DFT (LDA) gives TaSe2 (R-3m) a unit-cell volume (hexagonal axes, Z = 3) of 190.6 Å³ and a volume per atom of 21.18 Å³. r²SCAN+D3(BJ)-ATM predicts that Nb8TeSe3 (I4mm) has a unit-cell volume of 478.3 Å³, a number of formula units Z of 2 and a volume per atom of 19.93 Å³. DFT-PBEsol gives anatase-type tin(IV) oxide a unit-cell volume (Z = 4) of 165.5 Å³. r²SCAN+U predicts that Li2GaMoO4 (P2/c, no. 13) has a unit-cell volume of 149.9 Å³ and a number of formula units Z of 2. DFT (LDA) predicts that K2AgIrCl6 (P-3m1, no. 164) has a unit-cell volume of 248.7 Å³ and a number of formula units Z of 1. DFT-r2SCAN predicts that LaBiO2Te (Pnma, no. 62) has a unit-cell volume of 426.4 Å³ and a number of atoms in the cell of 20. DFT-PBEsol gives ordered Cd0.75Hg0.25Se (P-43m, no. 215) a unit-cell volume (8 atoms) of 226.4 Å³. optB86b-vdW gives HfSeS (P3m1, no. 156) a unit-cell volume (3 atoms) of 70.47 Å³ and a volume per atom of 23.49 Å³. DFT-r2SCAN gives PrPt3B (P4mm, no. 99) a unit-cell volume of 82.80 Å³ and a number of formula units Z of 1. DFT-r2SCAN gives Hf3Zr3TiN8 (R-3m) a unit-cell volume (hexagonal axes) of 543.6 Å³, a number of formula units Z of 3 and a volume per atom of 12.08 Å³. SevenNet-0 (machine-learned potential) gives tin difluoride (P41212, no. 92) a unit-cell volume of 231.7 Å³, a number of formula units Z of 4 and a volume per atom of 19.31 Å³. OFR2 predicts that TiCr2 (Fd-3m) has a unit-cell volume (Z = 8) of 310.8 Å³. DFT-r2SCAN predicts that Ti2W10Al3Cu (Fmm2, no. 42) has a unit-cell volume of 978.1 Å³, a number of formula units Z of 4 and a volume per atom of 15.28 Å³. PET-OMat-S (machine-learned potential) gives U2Ir2Ga (P4/mbm) a unit-cell volume (Z = 2) of 199.0 Å³ and a volume per atom of 19.90 Å³. DFT-PBEsol predicts that ordered Fe3Si0.75Ge0.25 (Pm-3m, no. 221) has a unit-cell volume (16 atoms) of 171.6 Å³ and a volume per atom of 10.72 Å³. DFT-PBE predicts that rubidium hexachloroantimonate(V) (P42/mcm, no. 132) has a unit-cell volume of 574.6 Å³ and a number of formula units Z of 2. DFT-PBEsol gives MoReS2Te2 (Imm2, no. 44) a unit-cell volume (Z = 4) of 512.0 Å³. AM05 predicts that YCu2Sn (Fm-3m, no. 225) has a unit-cell volume (Z = 4) of 279.2 Å³. DFT-r2SCAN gives In2VPO8 (Amm2, no. 38) a unit-cell volume of 308.5 Å³, a number of atoms in the cell of 24 and a volume per atom of 12.85 Å³. revTPSS predicts that SrAg2Ga2 (I4/mmm, no. 139) has a unit-cell volume of 213.9 Å³ and a number of formula units Z of 2. r²SCAN+U gives TiVSbO6 (P-421m, no. 113) a unit-cell volume (18 atoms) of 195.7 Å³. DFT (LDA) predicts that SiGe (Cm) has a unit-cell volume of 329.6 Å³, a number of atoms in the cell of 16 and a volume per atom of 20.60 Å³. DFT-HSE06 predicts that HfNiTi2Si4 (Pm, no. 6) has a unit-cell volume of 121.4 Å³, a number of atoms in the cell of 8 and a volume per atom of 15.17 Å³. DFT-r2SCAN gives BaSr2MgSi2O8 (P-3m1) a unit-cell volume of 183.5 Å³ and a number of atoms in the cell of 14. PET-OMAD-S (machine-learned potential) predicts that Pd3La3TlGa2 (P-6, no. 174) has a unit-cell volume (9 atoms) of 198.4 Å³. DFT-HSE06 gives CoNiGaHg (Pmmm) a unit-cell volume of 53.71 Å³ and a number of formula units Z of 1. MACE-MPA-0 (machine-learned potential) predicts that LaSnO (P4/nmm, no. 129) has a unit-cell volume of 138.4 Å³, a number of formula units Z of 2 and a volume per atom of 23.06 Å³. PET-MAD-S 1.6+D3(BJ) (machine-learned potential) predicts that CdHg2ZnTe4 (P-4m2, no. 115) has a unit-cell volume of 263.4 Å³ and a number of formula units Z of 1. PET-OMat-S (machine-learned potential) gives Ga5N4As (Imm2, no. 44) a unit-cell volume (Z = 2) of 271.0 Å³. DFT-r2SCAN gives ZrPtSn (F-43m, no. 216) a unit-cell volume (12 atoms) of 259.4 Å³. rev-vdW-DF2 gives Os3As2 (P-3m1, no. 164) a unit-cell volume of 78.66 Å³, a number of atoms in the cell of 5 and a volume per atom of 15.73 Å³. r²SCAN+D3(BJ)-ATM gives In2GaPBi2 (P3m1, no. 156) a unit-cell volume of 188.8 Å³ and a number of atoms in the cell of 6.